optB88-vdW run on SrHOBr (P63mc) finished: shear modulus (Hill average) = 14.39 GPa, Young's modulus (Hill average) = 38.35 GPa, elastic constant C11 = 64.23 GPa, elastic constant C12 = 32.27 GPa, elastic constant C13 = 20.84 GPa
PET-OMAD-S (machine-learned potential) run on Zn5Mg2S7 (R3m) finished: shear modulus (Hill average) = 26.65 GPa, Young's modulus (Hill average) = 70.79 GPa, elastic constant C11 = 108.7 GPa, elastic constant C12 = 53.12 GPa, elastic constant C13 = 41.22 GPa, elastic constant C33 = 129.7 GPa
MACE-MPA-0 (machine-learned potential) run on TaSr3N3 (Cmcm) finished: shear modulus (Hill average) = 33.32 GPa, Young's modulus (Hill average) = 85.74 GPa, Poisson's ratio (Hill average) = 0.287, longitudinal speed of sound in a polycrystal = 4.374 km/s, transverse speed of sound in a polycrystal = 2.392 km/s, elastic Debye temperature = 293.6 K
PET-OMAD-S (machine-learned potential) run on GaPdRuHf (I-4m2) finished: shear modulus (Hill average) = 60.16 GPa, Young's modulus (Hill average) = 162.5 GPa, elastic constant C11 = 230.6 GPa, elastic constant C12 = 149.2 GPa, elastic constant C13 = 162.4 GPa, elastic constant C33 = 224.8 GPa
PET-OMat-S (machine-learned potential) run on SrZnGe (P-6m2) finished: shear modulus (Hill average) = 31.75 GPa, Young's modulus (Hill average) = 76.50 GPa, elastic constant C11 = 105.0 GPa, elastic constant C12 = 29.70 GPa, elastic constant C13 = 13.19 GPa, elastic constant C33 = 75.70 GPa
DFT (r2SCAN) run on AlInSrS4 (P4/nbm) finished: shear modulus (Hill average) = 20.38 GPa, Young's modulus (Hill average) = 51.58 GPa, elastic constant C11 = 59.62 GPa, elastic constant C12 = 19.58 GPa, elastic constant C13 = 17.43 GPa, elastic constant C33 = 113.3 GPa
PET-OMAD-S (machine-learned potential) run on B5N3PAs (Imm2) finished: shear modulus (Hill average) = 178.8 GPa, Young's modulus (Hill average) = 432.0 GPa, Poisson's ratio (Hill average) = 0.208, Vickers hardness (empirical estimate) = 27.00 GPa, longitudinal speed of sound in a polycrystal = 10.92 km/s, transverse speed of sound in a polycrystal = 6.631 km/s
PET-MAD-S 1.6+D3(BJ) (machine-learned potential) run on HgCd5Se3Te3 (P3m1) finished: shear modulus (Hill average) = 10.22 GPa, Young's modulus (Hill average) = 28.43 GPa, elastic constant C11 = 59.22 GPa, elastic constant C12 = 36.80 GPa, elastic constant C13 = 31.68 GPa, elastic constant C33 = 72.72 GPa